DFT results

| compound | symmetry | functional | remark | result |
|---|---|---|---|---|
| In2O5C | Cm | DFT-HSE06 | - | volume of the unit cell (Z = 2) 197.8 Å³ |
| Co3Cs2F12 | C2/m | r2SCAN+U | - | volume of the unit cell (Z = 2) 569.8 Å³; volume per atom 16.76 Å³ |
| Pd2AsTe | P21/c | PET-OMat-S (machine-learned potential) | - | volume of the unit cell 318.5 Å³; number of atoms in the cell 16 |
| V2Se3Te | P3m1 | PBE+D3(BJ) | - | volume of the unit cell 239.7 Å³; number of formula units Z 2 |
| K2NaCuH6 | I4/mmm | DFT-r2SCAN | - | volume of the unit cell 283.8 Å³; number of formula units Z 2 |
| Ba2LiNaAs2 | P-62m | CHGNet 0.3.0 (machine-learned potential) | - | volume of the unit cell 524.4 Å³; number of formula units Z 3; volume per atom 29.13 Å³ |
| Al5InSb6 | Pm | PET-OMAD-S (machine-learned potential) | - | volume of the unit cell (Z = 1) 359.4 Å³ |
| B1 caesium bromide | - | DFT (LDA) | - | volume of the unit cell 348.3 Å³; number of atoms in the cell 8; volume per atom 43.54 Å³ |
| CaVB4 | P6/mmm | DFT-r2SCAN | - | volume of the unit cell (6 atoms) 58.03 Å³; volume per atom 9.672 Å³ |
| GaAuZr | P6_3/mmc | SCAN+rVV10 | - | volume of the unit cell (Z = 2) 106.4 Å³ |
| Al4InPAs4 | Imm2 | DFT-r2SCAN | - | volume of the unit cell (20 atoms) 467.9 Å³ |
| Tl3NaS4 | I422 | DFT-r2SCAN | - | volume of the unit cell (16 atoms) 402.7 Å³; volume per atom 25.17 Å³ |
| W2IrCo2Si4 | P3m1 | PET-OMat-S (machine-learned potential) | - | volume of the unit cell (Z = 1) 134.0 Å³; volume per atom 14.89 Å³ |
| CsTl2BiBr6 | P21 | r2SCAN+rVV10 | - | volume of the unit cell 738.2 Å³; number of formula units Z 2 |
| WSSe | P-6m2 | PBE+D3(BJ) | - | volume of the unit cell (Z = 2) 111.4 Å³; volume per atom 18.56 Å³ |
| InS | P63mc | PET-MAD-S 1.6 (machine-learned potential) | - | volume of the unit cell (4 atoms) 106.4 Å³ |
| GaIr3Gd2 | R-3m | DFT-r2SCAN | - | volume of the unit cell (hexagonal axes, 18 atoms) 324.6 Å³ |
| NiKH3 | Pm-3m | DFT-r2SCAN | - | volume of the unit cell 48.80 Å³; number of formula units Z 1 |
| Sc4Gd | I4/mmm | DFT-PBEsol | not the ground state | volume of the unit cell (10 atoms) 248.4 Å³; volume per atom 24.84 Å³ |
| Pb2SeTe | R3m | DFT (LDA) | - | volume of the unit cell (hexagonal axes) 454.1 Å³; number of formula units Z 3 |
| GeSi2N4 | R3m | DFT (LDA) | - | volume of the unit cell (hexagonal axes) 364.8 Å³; number of atoms in the cell 42; volume per atom 8.686 Å³ |
| SnTi3 | Pmmn | PET-MAD-S 1.6 (machine-learned potential) | - | volume of the unit cell 143.7 Å³; number of atoms in the cell 8 |
| Ag5Pd5EuK | Cmm2 | DFT-r2SCAN | - | volume of the unit cell (24 atoms) 476.5 Å³ |
| MoTaN | P3m1 | TPSS | - | volume of the unit cell 38.76 Å³; number of formula units Z 1 |